Calculated properties

compound	space group	system	theory	remark	result
triclinic In3 La2 Ru2	P1̄	-	r²SCAN	-	CIE 1976 lightness 77; CIELAB red-green coordinate a* 0.00; yellowness (b*) 2; colour coordinate C* (CIELAB) 2
tetragonal B4 Co4 La1	P4₂/n	-	WC	-	mean density of states in a window of roughly ±0.4 eV centred on EF 0.562 states/eV per atom
triclinic Ca1 F6 Sn2	P1̄	mobile holes (h⁺)	r2SCAN+SOC	-	thermoelectric power (TEP) at 600 K with doping of 1e+18 per cubic centimetre 723 μV K⁻¹; thermoelectric power (TEP) at 600 K with doping of 1e+19 per cubic centimetre 525 μV K⁻¹; thermoelectric power (TEP) at 600 K with doping of 1e+20 per cubic centimetre 327 μV K⁻¹; thermoelectric power (TEP) at 600 K with doping of 1e+21 per cubic centimetre 131 μV K⁻¹
orthorhombic Co3 Ga1 Gd3	Cmcm	-	r²SCAN	-	average QTAIM atomic volume of Gd 19.5 Å^3; average QTAIM atomic volume of Co 19.6 Å^3; average QTAIM atomic volume of Ga 20.8 Å^3
CuBe2GaSe4	I-42m	-	r²SCAN	signs depend on the cell's orientation	r63^ion -0.13 pm/V; r41^ion -0.07 pm/V
Mg2TiO2(BO3)	Pbam	-	r2SCAN+U	-	effective electron mass in the c direction 1.1 m_0
tetragonal Ag6 S8 Ta1 V1	P4̄m2	-	r2SCAN+rVV10	-	E_hull 46 meV atom⁻¹; E_coh per atom 4.02 eV per atom; calculated density 4.43 g/cc; energy of formation including the spin-orbit interaction -0.463 eV per atom
monoclinic Cr2 Np1 Rb3 Se6	C2/m	-	r2SCAN+rVV10	-	nearest-neighbour Cr–Se distance 2.62 Å; nearest-neighbour Np–Se distance 2.88 Å; nearest-neighbour Rb–Se distance 3.26 Å
ScPdAg	Cmcm	(001) surface, 10.7 Å film	r²SCAN	-	surface energy 1.4 J/m²
hexagonal cesium manganese fluoride	P6₃/mmc	-	r2SCAN+U	-	E_hull 0.0 meV atom⁻¹; calculated density 4.79 g/cc
orthorhombic N3 Sc2 Zr1	Immm	-	r²SCAN	-	net magnetic moment μ 0.0 μ_B/atom
orthorhombic Cu3 Rh1 Sr4	Pmm2	-	r²SCAN	-	density of states at the Fermi energy 0.57 per eV per atom
LaAgAl2Si	I4mm	-	r²SCAN	-	B0 88 GPa
V2Rh3Zn	P4/mmm	-	r²SCAN	-	vanadium electric field gradient (Vzz) 1.22 ×10²¹ V/m²; ηQ(V) 0.00; V quadrupolar coupling magnitude 1.54 MHz; highest-frequency V NQR line 0.330 MHz; zinc electric field gradient (Vzz) -0.37 ×10²¹ V/m²; ηQ(Zn) 0.00
orthorhombic As3 Ba8 K4 O4 Sb1	Pmm2	-	r2SCAN+rVV10	-	V/N 29 Å³ per atom
hexagonal B1 La1 Pt2	P6₂22	-	r²SCAN	-	ωp (E ∥ a) 2.5 eV; plasma frequency ωp along c 3.2 eV